HSE06 run on KMg4P3 in R-3m finished: calculated lowest direct band-gap energy E_dir = 2.151 eV
r2SCAN with HSE06 band edges run on MgP₄ (magnesium tetraphosphide) in P2₁/c, no. 14, N_P center, site 4e at 0.25 0.21 0.75, in the growth that favours it most finished: formation energy (charge 0, Fermi level at VBM) = 1.28 eV
HSE06 run on Ca3C3Se in P3m1 finished: calculated minimum direct energy gap = 2.31 eV, bandgap calculated with spin–orbit coupling (SOC) = 2.07 eV
r2SCAN with spin–orbit coupling run on HgAg₂GeTe₂S₂ in Fmm2, no. 42, electrons in the conduction band (remark: The undoped crystal's own electrons and holes change the coefficient by 10 μV/K or more up to 10¹⁸ per cm³ at 300 K, up to 10¹⁹ at 600 K and up to 10²⁰ at 900 K, and the second set's often at heavier doping and lower temperature too. Those values hang on the overlap, and on giving electrons and holes the same relaxation time. r2SCAN can close a real gap. HSE06 gives these bands a gap of 0.43 eV) finished: largest ratio of power factor to scattering time at 600 K with a thermopower of at least 100 μV/K in magnitude = 9.1 ×10¹⁰ W/(m K² s), largest ratio of power factor to scattering time at 900 K with a thermopower of at least 100 μV/K in magnitude = 23 ×10¹⁰ W/(m K² s)
r2SCAN run on LiMgGaF6 in P42nm finished: effective mass of electrons = 0.63 m_0
r2SCAN+rVV10 shifted to the HSE06 gap run on MgLuCsSe₃ in Cmcm, no. 63 finished: direct absorption edge (α = 1 μm⁻¹) = 3.44 eV, calculated absorption threshold measured from the band-gap energy = 0.10 eV, direct absorption edge (α = 10 μm⁻¹) = 4.07 eV, absorption coefficient at 589 nm from direct transitions = 0.00 per μm, ideal solar cell efficiency for a 0.5 μm thick absorber with direct absorption only = 1.4 %
r2SCAN+rVV10 with HSE06 band edges run on BaPtCl₆ (barium hexachloroplatinate) in C2/c, no. 15, V_Cl center, site 8f at 0.02 0.19 0.95 finished: ZPL energy for electron capture by the +1 charge state = 2.00 eV, lattice relaxation energy for electron capture by the +1 charge state = 0.73 eV, average vibrational quantum for electron capture by a centre of charge +1 = 28 meV, lower bound on the electron–phonon coupling strength (Huang–Rhys S) for electron capture at defect charge +1 = 26.3, classical barrier for nonradiative electron capture in the +1 charge state = 0.55 eV, peak emission energy Eem for electron capture at charge +1 (if radiative) = 1.27 eV
HSE06 run on ScRbPo₂ in R-3m, no. 166 finished: calculated minimum direct energy gap = 1.89 eV, bandgap calculated with spin–orbit coupling (SOC) = 0.44 eV, calculated minimum vertical band gap in the presence of SOC = 0.98 eV
r2SCAN shifted to the HSE06 gap run on AlCa₂F₇ in Pnma, no. 62 finished: direct absorption edge (α = 1 μm⁻¹) = 9.88 eV, calculated absorption threshold measured from the band-gap energy = 0.27 eV, direct absorption edge (α = 10 μm⁻¹) = 10.56 eV, absorption coefficient at 589 nm from direct transitions = 0.00 per μm, ideal solar cell efficiency for a 0.5 μm thick absorber with direct absorption only = 0.0 %
LDA run on Sr₃In₃Ge₂TaO₁₄ in P321, no. 150 finished: calculated lowest direct band-gap energy E_dir = 2.772 eV
spin-polarised G₀W₀@r2SCAN (with r2SCAN+U's spin-orbit coupling added) run on CrFeMgO₄ in Imma, no. 74, start: r²SCAN finished: r2SCAN+G0W0 band gap with SOC = 2.21 eV, exchange splitting of the conduction band edge from G0W0 on top of r2SCAN including spin-orbit coupling = 1.78 eV, position of the lowest empty d state relative to the CBM from r²SCAN-based G₀W₀ with spin-orbit coupling = 0.00 eV
r2SCAN run on ordered PtSe₀.₁₂₅S₀.₈₇₅ in P1, no. 1 (remark: doubtful) finished: hole conductivity effective mass (directional harmonic mean) = 0.703 m_0
r2SCAN run on Y2CoZn3 in Cm finished: elastic stiffness constant C44 = 31.6 GPa, elastic stiffness constant C55 = 32.2 GPa, elastic stiffness constant C66 = 33.6 GPa, elastic stiffness constant C15 = -1.5 GPa, elastic stiffness constant C25 = 11.3 GPa, elastic stiffness constant C35 = 0.4 GPa
r2SCAN run on CeC₂O₆ in I-42d, no. 122 finished: B/G = 2.92, speed of longitudinal sound waves = 6.12 km s⁻¹, shear wave velocity = 2.97 km s⁻¹, average elastic wave velocity vm = 3.34 km s⁻¹, ΘD = 439 K, minimum lattice thermal conductivity = 1.3 W/m-K
r2SCAN run on (01-15)-oriented Co₂Mn₃ surface in R-3m, no. 166 finished: surface energy per unit area = 2.34 J/m²
r2SCAN+U run on Mn₆HgO₁₃ in P-1, no. 2 (remark: the magnetic order is undecided) finished: total magnetic moment per atom = 0.90 μB per atom